Calculated properties

Q: What does DFT (r2SCAN) give for Tl2Cu2NpS4 (C2/m, #12)?
A: The energy above the ground-state hull is 0.0 meV/atom, the cohesive energy (E_coh) is 4.07 eV per atom, the mass per unit volume is 7.33 g/cm3 and the ΔH_f (incl. SOC) is -0.908 eV per atom.

Task: estimate the DFT (r2SCAN) result for the 99Ru Mössbauer effect in Ca2Ru3CuGe4 (P-4m2, #115).
Answer: mean IS (vs. metallic Ru) -0.44 mm/s

Task: estimate the SG4 result for the (110) surface of Sc5PtIn4 (P4/mmm) (9.2 Å film) (remark: doubtful: it includes the strain energy of another functional's geometry).
Answer: specific surface energy 1.17 J m⁻²

Q: What does r2SCAN+rVV10 and r2SCAN give for MoO2F2 (Pmc21)?
A: The position of the strongest Raman peak is 893 cm⁻¹, the area percentage of the strongest Raman peak is 44, the scattering efficiency of the strongest Raman line is 600 ×10⁻⁹ per cm per sr, the total Raman efficiency S_tot is 1400 ×10⁻⁹ per cm per sr and the directionally averaged high-frequency permittivity is 2.55.